KFeHf2O6 [Amm2, no. 38] was studied in PBEsol (remark: not the ground state), where its unit cell volume (20 atoms) equals 273.9 Å³. Sn2SSe [P21/m, no. 11] was studied in PET-MAD-S 1.6 (machine-learned potential) (remark: doubtful: it relaxed to a cell whose proportions differ from the given one's by over 8%), where its unit cell volume equals 213.9 Å³, its number of formula units Z equals 2 and its volume per atom equals 26.74 Å³. SrMgSn [P63mc, no. 186] was studied in optB86b-vdW, where its unit cell volume equals 174.9 Å³ and its number of atoms in the cell equals 6. Within r2SCAN+rVV10, CdNi2Br6 [P-31m, no. 162] is found to have a unit cell volume of 228.0 Å³ and a number of atoms in the cell of 9.